{"formula": "cubic ScTc", "sg": "Pm3̄m, #221", "xc": "a learned potential, harmonic, at constant volume, on a structure that the potential relaxed and DFT didn't", "harmonic heat capacity at 298 K by a learned potential [J/(mol K)]": 47.2}
{"formula": "gallium monoarsenide (GaAs)", "case": "at 6 GPa", "xc": "PBEsol", "direction-averaged CLTE at 300 K [10⁻⁶/K]": 3.192, "average Grüneisen parameter at 300 K": 0.510, "isobaric heat capacity at 300 K [J/(mol K)]": 45.94, "S_298.15 [J/(mol K)]": 64.08, "observed": "GaAs (F-43m) at ambient pressure: linear thermal expansion coefficient 5.7 10⁻⁶/K (293 to 473 K), Grüneisen parameter 0.75 (high-temperature value, thermal expansion), standard entropy 15.34 cal/(mol K) (single crystal, 298 K); GaAs (zincblende, F-43m) at ambient pressure: heat capacity 50.6 J/(mol K) (300 K)"}
{"formula": "monoclinic thallium bismuth ditelluride (TlBiTe2)", "sg": "C2/m, #12", "xc": "PBEsol", "direction-averaged CLTE at 300 K [10⁻⁶/K]": 19.26, "average Grüneisen parameter at 300 K": 1.644, "isobaric heat capacity at 300 K [J/(mol K)]": 101.52, "S_298.15 [J/(mol K)]": 219.16}
{"formula": "B1 zirconium(III) nitride (ZrN)", "xc": "PBEsol", "direction-averaged CLTE at 300 K [10⁻⁶/K]": 6.094, "average Grüneisen parameter at 300 K": 1.771, "isobaric heat capacity at 300 K [J/(mol K)]": 39.96, "S_298.15 [J/(mol K)]": 37.36, "observed": "linear thermal expansion coefficient 7.24 10⁻⁶/K (293 to 1373 K, 4.4% porosity), heat capacity 9.65 cal/(mol K) (298.15 K, low-temperature calorimetry), standard entropy 9.29 cal/(mol K) (S(298.15 K) - S(0 K))"}